First-principles data

r²SCAN+SOC predicts that holes in HfZr3O8 [P-1] has a Seebeck coefficient at 600 K (doping 1e+18 per cm³) of 748 μV/K, a Seebeck coefficient at 600 K (doping 1e+19 per cm³) of 550 μV/K, a Seebeck coefficient at 600 K (doping 1e+20 per cm³) of 351 μV/K and a Seebeck coefficient at 600 K (doping 1e+21 per cm³) of 153 μV/K.